First-principles data

PBEsol gives orthorhombic Fe4MnPt3 (space group Pmmm) a cell volume V of 105.2 Å³, a number of atoms in the cell of 8 and a volume per atom of 13.15 Å³. PBEsol predicts that orthorhombic Hf2N4VZr (space group Pmm2) has a cell volume V of 86.47 Å³, a number of atoms in the cell of 8 and a volume per atom of 10.81 Å³. PBE predicts that orthorhombic divanadium nitride (space group Pnnm) has a cell volume V of 62.82 Å³ and a number of formula units Z of 2. GFN1-xTB (tight binding) predicts that Al4P3Sb (space group Amm2) has a cell volume V of 353.3 Å³ and a number of formula units Z of 2. optB88-vdW predicts that WOF3 (space group Cmcm) has a cell volume V of 253.9 Å³, a number of atoms in the cell of 20 and a volume per atom of 12.70 Å³. PBE predicts that antiperovskite Cr3NPt has a cell volume V (5 atoms) of 58.20 Å³. PET-OMat-S+D3(BJ) (machine-learned potential) predicts that trigonal titanium dioxide (space group P3221) has a cell volume V of 155.2 Å³, a number of atoms in the cell of 9 and a volume per atom of 17.25 Å³. PBEsol predicts that trigonal AuPd2Te6 (space group P-31c) has a cell volume V (Z = 2) of 437.7 Å³. r²SCAN gives TiTaMo (space group C2/m) a cell volume V (Z = 4) of 200.5 Å³ and a volume per atom of 16.71 Å³. PBEsol predicts that cubic Be4O3Te (space group P-43m) has a cell volume V (8 atoms) of 82.19 Å³. EAM (force field) gives tetragonal AlMo6Pt (space group P-4m2) a cell volume V of 259.7 Å³, a number of atoms in the cell of 16 and a volume per atom of 16.23 Å³. r²SCAN gives tetragonal Au2BaO4 (space group I41/a) a cell volume V of 430.6 Å³ and a number of formula units Z of 4. optB88-vdW gives trigonal CrMo2N4Nb (space group P-3m1) a cell volume V (Z = 1) of 79.43 Å³ and a volume per atom of 9.929 Å³. SevenNet-0 (machine-learned potential) gives monoclinic GeO12Si4Sn (space group C2) a cell volume V of 515.3 Å³ and a number of formula units Z of 2. r2SCAN+rVV10 gives V3MoO6 (space group R32) a cell volume V (hexagonal axes) of 610.2 Å³, a number of formula units Z of 6 and a volume per atom of 10.17 Å³. PBEsol gives trigonal Al6PSb5 (space group P3m1) a cell volume V (12 atoms) of 331.2 Å³. PBEsol predicts that C15 HfV2 (space group Fd-3m) has a cell volume V of 378.7 Å³, a number of atoms in the cell of 24 and a volume per atom of 15.78 Å³. r²SCAN gives orthorhombic Hf3InTi (space group Imm2) a cell volume V of 211.1 Å³, a number of atoms in the cell of 10 and a volume per atom of 21.11 Å³. r²SCAN predicts that CsNb2O4 (space group P4/mmm) has a cell volume V of 288.1 Å³ and a number of atoms in the cell of 21. r²SCAN gives NaLiAlGe (space group P-3m1) a cell volume V (Z = 2) of 154.7 Å³. PET-OMAD-S (machine-learned potential) predicts that tetragonal BiGeS4Sb (space group I-4m2) has a cell volume V of 325.3 Å³ and a number of formula units Z of 2. HSE06 gives tetragonal H2Ra2Te (space group I4/mmm) a cell volume V (10 atoms) of 292.5 Å³. PBE predicts that tetragonal Al2CoRu (space group P4/mmm) has a cell volume V (Z = 1) of 50.61 Å³. PBEsol predicts that D022 titanium trialuminide has a cell volume V (8 atoms) of 124.5 Å³ and a volume per atom of 15.56 Å³.